When ScSb₃Se₄TeS (Pm) is calculated with HSE06+D3, the conventional cell volume (Z = 1) is 275.6 Å³.
We ran GGA-PBE on HfBa₂O₄ (I4/mmm) and found that its conventional cell volume (Z = 2) is 238.4 Å³.
When SnTaZrSe₆ (Cm) is calculated with r2SCAN+rVV10, the conventional cell volume is 450.3 Å³ and the number of formula units Z is 2.
We ran r²SCAN on Pb₂Se₂VO₈Cl (P2₁) and found that its conventional cell volume is 442.3 Å³, its number of formula units Z is 2 and its volume per atom is 15.80 Å³.
We ran r²SCAN on Y₂AsS (R-3m) and found that its conventional cell volume (hexagonal axes) is 275.2 Å³ and its number of atoms in the cell is 12.
We ran GGA-PBE on Na2TaNbO6 (R3) and found that its conventional cell volume (hexagonal axes) is 399.3 Å³ and its number of atoms in the cell is 30.
When ScBiO₃ (Pnma) is calculated with r²SCAN, the conventional cell volume (Z = 4) is 275.6 Å³ and the volume per atom is 13.78 Å³.
When ordered GaAs₀.₂₅P₀.₂₅Sb₀.₅ (I-4) is calculated with PET-OMAD-S (machine-learned potential), the conventional cell volume (16 atoms) is 393.4 Å³.